compound & space group & theory & result \\
\hline
H$_2$HfSe & Pmn2$_1$ & PBEsol & unit-cell volume (Z = 2) 92.64 Å³; volume per atom 11.58 Å³ \\
ordered Hf$_{0.25}$Zr$_{0.75}$Se$_2$ & Pmmm & r2SCAN & unit-cell volume 282.9 Å³; number of atoms in the cell 12; volume per atom 23.58 Å³ \\
akimotoite (MgO$_3$Si) & - & PET-OMat-S (machine-learned potential) & unit-cell volume (hexagonal axes) 272.1 Å³; number of atoms in the cell 30; volume per atom 9.070 Å³ \\
La$_2$O$_6$ScTi & P4/mmm & PET-OMat-S (machine-learned potential) & unit-cell volume 129.7 Å³; number of atoms in the cell 10 \\
AlAsNb$_2$S$_4$ & P-3m1 & PET-OMat-S (machine-learned potential) & unit-cell volume 152.8 Å³; number of formula units Z 1 \\
AlCuIn$_4$Se$_8$ & P-42m & PBEsol & unit-cell volume 371.7 Å³; number of atoms in the cell 14 \\
LiMgH3 & R3c & mBEEF & unit-cell volume (hexagonal axes) 281.1 Å³; number of atoms in the cell 30 \\
monteponite (CdO) & - & PBEsol & unit-cell volume (Z = 4) 103.2 Å³ \\
F$_8$Na$_3$Ta & C2/c & LDA & unit-cell volume 552.9 Å³; number of formula units Z 4 \\
Ag$_2$HfO$_6$W & R-3 & vdW-DF3-opt2 & unit-cell volume (hexagonal axes, Z = 3) 366.7 Å³ \\
MoNb$_5$ & P4/mmm & PBEsol & unit-cell volume 102.5 Å³; number of formula units Z 1 \\
AsIn$_4$P$_3$ & P-43m & PET-OMAD-S (machine-learned potential) & unit-cell volume 208.7 Å³; number of formula units Z 1; volume per atom 26.09 Å³ \\
Cu$_7$Sn$_3$ & C2/m & MACE-MPA-0 (machine-learned potential) & unit-cell volume (Z = 2) 305.1 Å³ \\
FH$_4$N-III & - & PBEsol & unit-cell volume 34.11 Å³; number of formula units Z 1; volume per atom 5.686 Å³ \\
RhPt3 & P4/mmm & PBEsol & unit-cell volume (4 atoms) 58.56 Å³ \\
Eu$_2$I$_2$Te & P-3m1 & r2SCAN+rVV10 & unit-cell volume 199.7 Å³; number of atoms in the cell 5 \\
As$_2$CaMg$_4$P$_2$Sr & Cmmm & r2SCAN & unit-cell volume 458.8 Å³; number of formula units Z 2; volume per atom 22.94 Å³ \\
cubic CdSe & F-43m & r2SCAN+rVV10 & unit-cell volume (8 atoms) 227.2 Å³; volume per atom 28.40 Å³ \\
NaReS$_4$ & I4$_1$/amd & PBE & unit-cell volume (24 atoms) 699.6 Å³ \\
Ge$_4$IrNi$_2$ & R-3m & r2SCAN+rVV10 & unit-cell volume (hexagonal axes, Z = 3) 314.2 Å³ \\
Al$_2$CoNi & Fm-3m & PBE & unit-cell volume (Z = 4) 190.9 Å³ \\
Co2GeSi & P21/c & MACE-MPA-0 (machine-learned potential) & unit-cell volume 199.5 Å³; number of formula units Z 4 \\
SbB2O3F3 & P-1 & r2SCAN+rVV10 & unit-cell volume (Z = 2) 215.8 Å³ \\
Hf$_3$Te$_2$ & I4/mmm & r2SCAN+rVV10 & unit-cell volume 247.6 Å³; number of formula units Z 2 \\